Computed values

(11-20) Na2Li2SrP2 surface (#166), 4.4 Å film by PBEsol -> surface IP 2.86 eV
(001) Cu3PSe4 surface (#121), terminated by half a plane of Cu, with 2 Se beneath, from the bulk band edges by r2SCAN -> surface IP 4.59 eV
(010) CdZnTe2 surface (#26), 7.7 Å film by HSE12s -> surface IP 5.77 eV
(10-11) Sc2O3 surface (#167), O-terminated, with Sc beneath, from the bulk band edges by r2SCAN -> surface IP 6.66 eV
AlTeI (Pnma), (010) surface by r2SCAN -> surface IP 6.21 eV
(-113) Ba4ZrN4 surface (#2), BaN-terminated, with Ba2ZrN2, BaN and BaN beneath, from the bulk band edges by r2SCAN -> surface IP 2.00 eV
(110) HgCd3Te4 surface (#215), Cd2Te2-terminated, with HgCdTe2 beneath, from the bulk band edges by HSE06 -> surface IP 5.58 eV
SrGeN2 (P21/c), (001) surface, 10.5 Å film by r2SCAN -> surface IP 3.34 eV